First-principles data

| Compound | Symmetry | Functional | Result |
|---|---|---|---|
| GaScO3 | R3c, no. 161 | DFT (PBEsol) | unit cell volume (hexagonal axes, 30 atoms) 318.6 Å³; volume per atom 10.62 Å³ |
| Al5N3P2 | I4/mmm, no. 139 | r2SCAN meta-GGA | volume of the conventional unit cell 236.4 Å³; number of formula units Z 2 |
| Ga3AlRh4Y2 | Amm2, no. 38 | r2SCAN meta-GGA | unit cell volume 353.1 Å³; number of atoms in the cell 20 |
| SnGeSb4Se8 | P1, no. 1 | SevenNet-l3i5+D3(BJ) (machine-learned potential) | cell volume 387.1 Å³; number of formula units Z 1 |
| Mn2WSi | Cmmm, no. 65 | r2SCAN meta-GGA | unit-cell volume (Z = 2) 95.47 Å³; volume per atom 11.93 Å³ |
| Au2Rb2SeTe | Amm2, no. 38 | HSE06 hybrid DFT | unit cell volume 450.3 Å³; number of formula units Z 2 |
| Nb7Ta4 | P-1, no. 2 | PET-OMat-S (machine-learned potential) | volume of the unit cell (11 atoms) 201.3 Å³ |
| MgAg2GeS4 | I-4 | r2SCAN meta-GGA | unit cell volume (Z = 2) 357.9 Å³ |
| HfZr2N3 | P-3m1 | r2SCAN meta-GGA | conventional cell volume (6 atoms) 71.46 Å³ |
| delafossite FeCuO2 | R-3m, no. 166 | HSE06 hybrid DFT | unit-cell volume (hexagonal axes) 137.3 Å³; number of formula units Z 3; volume per atom 11.44 Å³ |
| Ti2CrPt | P4/mmm | r2SCAN meta-GGA | unit-cell volume 58.84 Å³; number of formula units Z 1 |
| LiRbCl2 | Cmcm, no. 63 | MACE-MPA-0 (machine-learned potential) | unit cell volume 449.1 Å³; number of formula units Z 4 |
| Co3ZrSc2 | P4/mmm, no. 123 | DFT (PBEsol) | cell volume (Z = 1) 89.76 Å³ |
| Pt6Cs3Ge4Si2 | Fmmm, no. 69 | r2SCAN meta-GGA | cell volume 1567 Å³; number of atoms in the cell 60 |
| Ge5Si3 | Pm, no. 6 | r2SCAN meta-GGA | unit cell volume 173.2 Å³; number of formula units Z 1 |
| NbNi4Co | F-43m | DFT (PBEsol) | volume of the unit cell (24 atoms) 276.7 Å³ |
| SrSc2ZrO6 | P4/mmm | DFT (PBEsol) | volume of the unit cell 124.1 Å³; number of atoms in the cell 10; volume per atom 12.41 Å³ |
| Cu2In3Sb2 | C2/m | DFT (PBEsol) | unit cell volume 301.0 Å³; number of formula units Z 2 |
| NiCo3Si8 | Pmmm, no. 47 | DFT (PBE) | cell volume 154.7 Å³; number of atoms in the cell 12; volume per atom 12.89 Å³ |
| Hg2AgCs2Br8 | C2/m, no. 12 | r²SCAN+rVV10 | unit cell volume 866.1 Å³; number of atoms in the cell 26 |
| ReCrCs4P4 | C2/m, no. 12 | r²SCAN+rVV10 | volume of the unit cell (40 atoms) 1295 Å³ |
| Ag2SiS3 | Cmc21 | r²SCAN+rVV10 | conventional cell volume 501.1 Å³; number of formula units Z 4; volume per atom 20.88 Å³ |
| BiTi2LaO6 | Cm, no. 8 | SevenNet-l3i5 (machine-learned potential) | unit cell volume 255.2 Å³; number of atoms in the cell 20; volume per atom 12.76 Å³ |
| CdRbBr3 | Pm-3m, no. 221 | PBE+D3(BJ) | cell volume (5 atoms) 166.7 Å³ |